[PBEsol] rhombohedral CaCuAl₄Ge₂ (space group R3̄m): lowest optical-branch frequency at the BZ center (negative for an imaginary mode) = 82.44 cm^-1
[r²SCAN] tetragonal HfPtO₄ (space group I4₁md), at the lattice parameters of GePtO₄: lowest optical-branch frequency at the BZ center (negative for an imaginary mode) = -199.4 cm^-1
[MACE-MPA-0+D3(BJ) (machine-learned potential)] monoclinic NaCd₂AlSe₃S (space group Cm): lowest optical-branch frequency at the BZ center (negative for an imaginary mode) = 44.64 cm^-1
[PBEsol] rhombohedral NaBiHf₂O₆ (space group R3), uniaxially strained by +3% along [112̄0]: lowest optical-branch frequency at the BZ center (negative for an imaginary mode) = 93.56 cm^-1, mean electronic dielectric constant ε_∞ = 5.087, orientationally averaged refractive index in the long-wavelength limit = 2.255
[HSE06] rhombohedral bismuth(III) sulfide (space group R3̄c), +1.6% strain along the [0001] axis, no transverse cell relaxation: lowest optical-branch frequency at the BZ center (negative for an imaginary mode) = 22.92 cm^-1
[SevenNet-l3i5 (machine-learned potential)] W2CrSi2C5 (space group P3m1): lowest optical-branch frequency at the BZ center (negative for an imaginary mode) = 11.22 cm^-1
[PBEsol] tetragonal ScZrSi₂P₂ (space group P4mm): lowest optical-branch frequency at the BZ center (negative for an imaginary mode) = 85.64 cm^-1
[PBEsol] tetragonal In₃AlSb₄ (space group P4̄m2): lowest optical-branch frequency at the BZ center (negative for an imaginary mode) = 35.17 cm^-1, κ_l,avg (300 K) = 9.257 W/m·K, lattice thermal conductivity perpendicular to the c axis at 300 K = 10.04 W/m·K, κ_ph ∥ c at 300 K = 7.689 W/m·K, direction-averaged lattice contribution to the thermal conductivity at 300 K with every element isotopically pure = 9.305 W/m·K
[HSE06+D3(BJ)] trigonal Hf₂SnSSe₅ (space group P3m1): lowest optical-branch frequency at the BZ center (negative for an imaginary mode) = 22.55 cm^-1
[vdW-DF-cx] LuWF6 (space group Fm-3m): lowest optical-branch frequency at the BZ center (negative for an imaginary mode) = 39.66 cm^-1
[PBEsol] Na2ZnOTe (space group P4/mmm): lowest optical-branch frequency at the BZ center (negative for an imaginary mode) = -58.77 cm^-1, reflectivity R(λ = 589 nm) = 24.30 %, refractive index n (λ = 589 nm) = 2.743, imaginary refractive index (589 nm) = 0.695, refractive index n (λ = 193 nm) = 1.633, imaginary refractive index (193 nm) = 1.497
[BEEF-vdW] orthorhombic Mo₂RhNi (space group Pmmm): lowest optical-branch frequency at the BZ center (negative for an imaginary mode) = 124.2 cm^-1
[MACE-MPA-0+D3(BJ) (machine-learned potential)] Cu2Bi2O2SSe (space group P4mm), -1.2% uniaxial strain along [001]: lowest optical-branch frequency at the BZ center (negative for an imaginary mode) = 54.97 cm^-1
[PET-MAD-S 1.6 (machine-learned potential)] orthorhombic BaAu₂SiSe₄ (space group I222): lowest optical-branch frequency at the BZ center (negative for an imaginary mode) = 28.79 cm^-1, κ_l,avg (300 K) = 0.920 W/m·K, direction-averaged lattice contribution to the thermal conductivity at 300 K with every element isotopically pure = 0.932 W/m·K
[r²SCAN] VRhGe (space group F-43m): lowest optical-branch frequency at the BZ center (negative for an imaginary mode) = 218.3 cm^-1, κ_l,avg (300 K) = 29.34 W/m·K, direction-averaged lattice contribution to the thermal conductivity at 300 K with every element isotopically pure = 30.61 W/m·K
[PBEsol] rhombohedral NaIrSe₂ (space group R3̄m): lowest optical-branch frequency at the BZ center (negative for an imaginary mode) = 106.2 cm^-1
[r²SCAN] tetragonal ScB₄N₅ (space group I4̄m2), at the lattice parameters of AlB₄N₅: lowest optical-branch frequency at the BZ center (negative for an imaginary mode) = -119.1 cm^-1
[PET-OMat-S+D3(BJ) (machine-learned potential)] monoclinic GaSCl (space group P2₁/m): lowest optical-branch frequency at the BZ center (negative for an imaginary mode) = 65.07 cm^-1
[PBEsol] rhombohedral magnesium germanium nitride (space group R3̄m), (101̄0) in-plane biaxial strain of -1.5%: lowest optical-branch frequency at the BZ center (negative for an imaginary mode) = 216.1 cm^-1, κ_l,avg (300 K) = 23.01 W/m·K, lattice thermal conductivity perpendicular to the c axis at 300 K = 25.35 W/m·K, κ_ph ∥ c at 300 K = 18.33 W/m·K, direction-averaged lattice contribution to the thermal conductivity at 300 K with every element isotopically pure = 24.50 W/m·K
[SevenNet-l3i5 (machine-learned potential)] MgCaZn3Se5 (space group Imm2): lowest optical-branch frequency at the BZ center (negative for an imaginary mode) = 37.72 cm^-1
[HSE06] tetragonal BaZrN₂ (space group P4/nmm): lowest optical-branch frequency at the BZ center (negative for an imaginary mode) = 76.87 cm^-1
[LDA+U] YMgZnAl (space group F-43m), at 1.5 GPa: lowest optical-branch frequency at the BZ center (negative for an imaginary mode) = 143.0 cm^-1
[HSE06] monoclinic AlBiO₃ (space group C2/m): lowest optical-branch frequency at the BZ center (negative for an imaginary mode) = 72.09 cm^-1
[PBEsol] orthorhombic Ga₂AlN₂P (space group Imm2), (100) in-plane biaxial strain of +0.5%: lowest optical-branch frequency at the BZ center (negative for an imaginary mode) = 149.4 cm^-1